Calculated properties

crystal; symmetry; functional; result
hexagonal NaLiSe2; P-6m2, No. 187; BEEF-vdW; "volume of the unit cell 94.70 Å³; number of formula units Z 1"
tetragonal Sr2SiO4; I4/mmm, No. 139; r²SCAN; volume of the unit cell (Z = 2) 168.0 Å³
lapieite (CuNiSbS3); -; PET-OMat-S (machine-learned potential); "volume of the unit cell 454.3 Å³; number of atoms in the cell 24"
GeSiSe4; I222; r²SCAN+rVV10; volume of the unit cell (12 atoms) 342.4 Å³
orthorhombic MnSnO4; Cmmm, No. 65; r²SCAN+U; "volume of the unit cell (Z = 2) 128.4 Å³; volume per atom 10.70 Å³"
tetragonal TaMoN; P4/nmm, No. 129; PET-OMat-S (machine-learned potential); "volume of the unit cell 75.17 Å³; number of atoms in the cell 6"
pyrite-type PtP2; Pa-3, No. 205; r²SCAN; volume of the unit cell (Z = 4) 187.3 Å³
triclinic CdPb5S2Se4; P1, No. 1; PET-MAD-S 1.6 (machine-learned potential); "volume of the unit cell (Z = 1) 333.5 Å³; volume per atom 27.79 Å³"
monoclinic Y6WMo5O18; P2_1, No. 4; r²SCAN+U; volume of the unit cell (Z = 2) 742.2 Å³
hexagonal InGa3O3N2; P6_3/mmc, No. 194; HSE06; "volume of the unit cell (Z = 2) 207.2 Å³; volume per atom 11.51 Å³"
NaMnF3; Pm-3m; PET-OMat-S (machine-learned potential); volume of the unit cell (5 atoms) 74.28 Å³
β-Y5Mg24; -; r²SCAN; volume of the unit cell (Z = 2) 1419 Å³
cubic Ga4As3N; Pm-3m, No. 221; LAK; volume of the unit cell (Z = 1) 140.5 Å³
BaLiSeF; P4/nmm; r²SCAN; "volume of the unit cell 172.0 Å³; number of atoms in the cell 8"
cubic HgInCl; F-43m, No. 216; vdW-DF2; "volume of the unit cell (12 atoms) 452.2 Å³; volume per atom 37.68 Å³"
tetragonal CeNi2Sn2; P4/nmm, No. 129; r²SCAN; volume of the unit cell (Z = 2) 198.6 Å³